Calculated properties

With r2SCAN, we obtain for ordered Ba0.5Sr0.5AlGe (P-3m1, #164) a conventional cell volume (6 atoms) of 161.9 Å³.
With BEEF-vdW, we obtain for Heusler ZrNi2Ga (Fm-3m) a conventional cell volume of 231.0 Å³ and a number of formula units Z of 4.
With r2SCAN+rVV10, we obtain for chalcopyrite AgGaSe2 a conventional cell volume of 392.5 Å³ and a number of formula units Z of 4.
With PBE, we obtain for Si2CGe (P3m1, #156) a conventional cell volume (Z = 3) of 185.0 Å³ and a volume per atom of 15.42 Å³.